r2SCAN gives La2RhGa7 (space group P-4m2) an imaginary part of the interband dielectric function at 0.5 eV of 71, an imaginary part of the interband dielectric function at 0.75 eV of 41, an imaginary part of the interband dielectric function at 1 eV of 44, an imaginary part of the interband dielectric function at 1.25 eV of 34, an imaginary part of the interband dielectric function at 1.5 eV of 34 and an imaginary part of the interband dielectric function at 2 eV of 32.

r2SCAN gives ScRu<sub>2</sub>GaC (space group Cmcm) an imaginary part of the interband dielectric function at 3 eV of 15 and an imaginary part of the interband dielectric function at 5 eV of 9.3.

r2SCAN gives HfTiV4 (space group F-43m) an imaginary part of the interband dielectric function at 3 eV of 20 and an imaginary part of the interband dielectric function at 5 eV of 10.

r2SCAN gives Y3Ni3Cu (space group Cmcm) an imaginary part of the interband dielectric function at 0.5 eV of 65, an imaginary part of the interband dielectric function at 0.75 eV of 49, an imaginary part of the interband dielectric function at 1 eV of 42, an imaginary part of the interband dielectric function at 1.25 eV of 34, an imaginary part of the interband dielectric function at 1.5 eV of 24 and an imaginary part of the interband dielectric function at 2 eV of 20.

r2SCAN+rVV10 gives La<sub>6</sub>Si<sub>2</sub>Te<sub>3</sub>Se (space group C2/m) an imaginary part of the interband dielectric function at 3 eV of 7.5 and an imaginary part of the interband dielectric function at 5 eV of 8.8.

r2SCAN predicts that TiNbGeC (space group P-6m2) has an imaginary part of the interband dielectric function at 0.5 eV of 38, an imaginary part of the interband dielectric function at 0.75 eV of 35, an imaginary part of the interband dielectric function at 1 eV of 38, an imaginary part of the interband dielectric function at 1.25 eV of 28, an imaginary part of the interband dielectric function at 1.5 eV of 19 and an imaginary part of the interband dielectric function at 2 eV of 16.

r2SCAN predicts that Ag2Ga3Al6 (space group R-3m) has an imaginary part of the interband dielectric function at 3 eV of 8.2 and an imaginary part of the interband dielectric function at 5 eV of 1.8.

r2SCAN predicts that Sc<sub>6</sub>As<sub>2</sub>Te<sub>3</sub>S (space group C2/m) has an imaginary part of the interband dielectric function at 3 eV of 7.5 and an imaginary part of the interband dielectric function at 5 eV of 8.4.